Q: What does HSE06 with spin–orbit coupling give for barium tin oxide (BaSn₂O₃) (#74)?
A: The thermoelectric power of the undoped crystal at 600 K with density-of-states scattering is -246 μV/K and the thermoelectric power of the undoped crystal at 900 K with density-of-states scattering is -175 μV/K.

Task: estimate the r2SCAN with spin–orbit coupling result for C₇H₉N₂NaO₆ (#2) (remark: The undoped crystal's own electrons and holes change the coefficient by 10 μV/K or more up to 10¹⁸ per cm³ at 900 K, and the second set's often at heavier doping and lower temperature too. Those values hang on the gap, and on giving electrons and holes the same relaxation time. r2SCAN usually makes a gap too narrow. HSE06 gives these bands a gap of 2.17 eV; The holes are so heavy that they may hop rather than move in bands, which the calculation assumes).
Answer: thermoelectric power of the undoped crystal at 900 K with density-of-states scattering 864 μV/K

Q: What does r2SCAN with spin–orbit coupling give for inverse perovskite rubidium auride oxide (remark: The undoped crystal's own electrons and holes change the coefficient by 10 μV/K or more up to 10¹⁹ per cm³ at 300 K, up to 10²⁰ at 600 K and up to 10²¹ at 900 K, and the second set's often at heavier doping and lower temperature too. Those values, of which some even have their sign reversed, hang on the gap, and on giving electrons and holes the same relaxation time. r2SCAN usually makes a gap too narrow. HSE06 gives these bands a gap of 0.94 eV)?
A: The thermoelectric power of the undoped crystal at 300 K with density-of-states scattering is -348 μV/K, the thermoelectric power of the undoped crystal at 600 K with density-of-states scattering is -196 μV/K and the thermoelectric power of the undoped crystal at 900 K with density-of-states scattering is -150 μV/K.

Q: What does HSE06 with spin–orbit coupling give for Ag₂CuAsO₄ (#1)?
A: The thermoelectric power of the undoped crystal at 600 K with density-of-states scattering is -924 μV/K and the thermoelectric power of the undoped crystal at 900 K with density-of-states scattering is -629 μV/K.

Task: estimate the HSE06 with spin–orbit coupling result for sulvanite-type Cu₃NbTe₄.
Answer: thermoelectric power of the undoped crystal at 900 K with density-of-states scattering 709 μV/K

Q: What does HSE06 with spin–orbit coupling give for La3Au3Bi4 (I-43d)?
A: The thermoelectric power of the undoped crystal at 300 K with density-of-states scattering is -798 μV/K, the thermoelectric power of the undoped crystal at 600 K with density-of-states scattering is -422 μV/K and the thermoelectric power of the undoped crystal at 900 K with density-of-states scattering is -285 μV/K.

Task: estimate the r2SCAN with spin–orbit coupling result for Cu2Nb8O21 (C2/m) (remark: The undoped crystal's own electrons and holes change the coefficient by 10 μV/K or more up to 10¹⁸ per cm³ at 600 K and up to 10¹⁹ at 900 K, and the second set's often at heavier doping and lower temperature too. Those values, of which some even have their sign reversed, hang on the gap, and on giving electrons and holes the same relaxation time. r2SCAN usually makes a gap too narrow. HSE06 gives these bands a gap of 2.09 eV; The holes are so heavy that they may hop rather than move in bands, which the calculation assumes).
Answer: thermoelectric power of the undoped crystal at 600 K with density-of-states scattering -775 μV/K and thermoelectric power of the undoped crystal at 900 K with density-of-states scattering -490 μV/K

Task: estimate the r2SCAN with spin–orbit coupling result for Hg2GeSiAs4 (I-4) (remark: The undoped crystal's own electrons and holes change the coefficient by 10 μV/K or more up to 10¹⁹ per cm³ at 300 K, up to 10¹⁹ at 600 K and up to 10²⁰ at 900 K, and the second set's often at heavier doping and lower temperature too. Those values, of which some even have their sign reversed, hang on the gap, and on giving electrons and holes the same relaxation time. r2SCAN usually makes a gap too narrow).
Answer: thermoelectric power of the undoped crystal at 300 K with density-of-states scattering -118 μV/K, thermoelectric power of the undoped crystal at 600 K with density-of-states scattering -74 μV/K and thermoelectric power of the undoped crystal at 900 K with density-of-states scattering -51 μV/K

Q: What does r2SCAN with spin–orbit coupling give for AgTeO₃ (#11)?
A: The thermoelectric power of the undoped crystal at 900 K with density-of-states scattering is -981 μV/K.

Task: estimate the HSE06 with spin–orbit coupling result for Bi6GeSe10 (R-3m).
Answer: thermoelectric power of the undoped crystal at 300 K with density-of-states scattering -188 μV/K, thermoelectric power of the undoped crystal at 600 K with density-of-states scattering -149 μV/K and thermoelectric power of the undoped crystal at 900 K with density-of-states scattering -120 μV/K

Q: What does r2SCAN with spin–orbit coupling give for ScSbS₃ (#11) (remark: The undoped crystal's own electrons and holes change the coefficient by 10 μV/K or more up to 10¹⁸ per cm³ at 900 K, and the second set's often at heavier doping and lower temperature too. Those values hang on the gap, and on giving electrons and holes the same relaxation time. r2SCAN usually makes a gap too narrow. HSE06 gives these bands a gap of 1.31 eV)?
A: The thermoelectric power of the undoped crystal at 600 K with density-of-states scattering is 420 μV/K and the thermoelectric power of the undoped crystal at 900 K with density-of-states scattering is 287 μV/K.